First-principles data

manganese sulfide (MnS) (space group P4/nmm, No. 129) / DFT (r2SCAN) / net spin moment: 0.00 Bohr magnetons per atom
cesium mercury telluride (Cs2HgTe2) (space group I4/mmm, No. 139) / DFT (PBE) / net spin moment: 0.00 Bohr magnetons per atom
Al4Mg3N10Si3 (space group P1, No. 1) / DFT (r2SCAN) / net spin moment: 0.00 Bohr magnetons per atom
RbInH3 (space group Pm-3m) / DFT (PBEsol) / net spin moment: 0.00 Bohr magnetons per atom
AsCd3I3 (space group Pm, No. 6) / r2SCAN+rVV10 / net spin moment: 0.00 Bohr magnetons per atom
ZrNiAl intermetallic (space group P-62m, No. 189) / DFT (PBE) / net spin moment: 0.00 Bohr magnetons per atom
BClZr (space group P-3m1, No. 164) / optB86b-vdW / net spin moment: 0.00 Bohr magnetons per atom
O6Te2TlY (space group P21/c, No. 14) / DFT (r2SCAN) / net spin moment: 0.00 Bohr magnetons per atom
yttrium magnesium hafnium antimonide (Y2MgHfSb2) (space group P-4m2, No. 115) / DFT (r2SCAN) / net spin moment: 0.00 Bohr magnetons per atom
CaIrSn intermetallic (space group P-62m, No. 189) / DFT (r2SCAN) / net spin moment: 0.00 Bohr magnetons per atom
CsFeO2 (space group I-42d) / r2SCAN+rVV10 / net spin moment: 0.00 Bohr magnetons per atom
Ca2La2OSb2 (space group I4/mmm, No. 139) / r2SCAN+rVV10 / net spin moment: 0.00 Bohr magnetons per atom
NO2ScZn2 (space group R3m, No. 160) / HSE06+D3 / net spin moment: 0.00 Bohr magnetons per atom
lithium barium cadmium phosphide (Li3BaCd2P3) (space group R3m, No. 160) / r2SCAN+rVV10 / net spin moment: 0.00 Bohr magnetons per atom
Cs2I6Se (space group Fm-3m, No. 225) / r2SCAN+rVV10 / net spin moment: 0.00 Bohr magnetons per atom
Fe3Ni intermetallic (space group P4/mmm, No. 123) / DFT (r2SCAN) / net spin moment: 2.32 Bohr magnetons per atom